[PET-MAD-S 1.6 (machine-learned potential)] HfSnW2O10 [Pm]: cell volume = 180.5 Å³, number of atoms in the cell = 14, volume per atom = 12.89 Å³
[DFT-r2SCAN] orthorhombic Ga2NbO5 [Pca2_1]: cell volume V = 746.9 Å³, number of atoms in the cell = 64
[DFT-HSE06] orthorhombic Ag2VI3O11 [Pbca]: unit cell volume (Z = 8) = 2041 Å³
[PBE+D3(BJ)] wurtzite indium(III) nitride [P6_3mc]: conventional cell volume = 63.02 Å³, number of formula units Z = 2, volume per atom = 15.76 Å³
[rVV10] monoclinic TaMnTe2 [P2_1/c]: conventional cell volume = 378.0 Å³, number of atoms in the cell = 16
[GAM] Al4N3P [Cm]: volume of the unit cell (16 atoms) = 204.0 Å³, volume per atom = 12.75 Å³
[SevenNet-0 (machine-learned potential)] monoclinic AlNbO4 [C2/m]: unit cell volume (24 atoms) = 293.2 Å³
[DFT-PBE] α-sodium manganese(III) oxide: unit cell volume = 86.40 Å³, number of formula units Z = 2, volume per atom = 10.80 Å³